crystal & symmetry & theory & result \\
\hline
Nb2Mo2Se6TeS & No. 156 & PBE+D3(BJ) & cell volume V 246.6 Å³; number of formula units Z 1 \\
EuPt2Al2 & No. 164 & r²SCAN & cell volume V (Z = 1) 106.6 Å³; volume per atom 21.33 Å³ \\
ZrTiNbN3 & No. 156 & GGA-PBEsol & cell volume V (Z = 1) 63.13 Å³ \\
V2P2O7 & No. 12 & r²SCAN & cell volume V (Z = 2) 244.9 Å³; volume per atom 11.13 Å³ \\